Calculated properties

Compound  Symmetry  System  Method  Result
Ba₃Al₂Bi₄  C2/c  -  r2SCAN+rVV10  elastic modulus c46 -1.2 GPa
CsLiSO₃·2H₂O  Cm  n-type conduction  r2SCAN + SOC  S at carrier concentration 1e+18 cm⁻³ and T = 600 K -687 μV/K; S at carrier concentration 1e+19 cm⁻³ and T = 600 K -489 μV/K; S at carrier concentration 1e+20 cm⁻³ and T = 600 K -294 μV/K; S at carrier concentration 1e+21 cm⁻³ and T = 600 K -118 μV/K